DFT results

DFT-r2SCAN run on orthorhombic SrNiGe2 (Cmcm, No. 63) finished: bulk modulus B0 = 77 GPa
PET-OMat-S+D3(BJ) (machine-learned potential) run on triclinic LiCd2GaSe3S (P1, No. 1) finished: bulk modulus B0 = 44 GPa
DFT-PBEsol run on tetragonal Rb2OsO4 (I-42m, No. 121) finished: bulk modulus B0 = 16 GPa
DFT-r2SCAN run on tetragonal MgIrIn (P42/mmc, No. 131) finished: bulk modulus B0 = 112 GPa
r2SCAN+rVV10 run on K2Mn3Po4 (Ibam) finished: bulk modulus B0 = 20 GPa
DFT-r2SCAN run on cubic KAg3Mg4F12 (Im-3, No. 204) finished: bulk modulus B0 = 91 GPa
r2SCAN+U run on hexagonal TiO (P63/mmc, No. 194) finished: bulk modulus B0 = 160 GPa
r2SCAN+U run on Zn2CoTa2O8 (C2/c) finished: bulk modulus B0 = 153 GPa
DFT-r2SCAN run on orthorhombic Ca2CuSn6 (Amm2, No. 38) finished: bulk modulus B0 = 48 GPa
DFT-r2SCAN run on orthorhombic Mg7Tl5 (Cmmm, No. 65) finished: bulk modulus B0 = 40 GPa
DFT-r2SCAN run on orthorhombic Ba4Mn6BiSbAs6 (Immm, No. 71) finished: bulk modulus B0 = 47 GPa
r2SCAN+U run on monoclinic Ca3Fe2TiO8 (P21, No. 4) finished: bulk modulus B0 = 152 GPa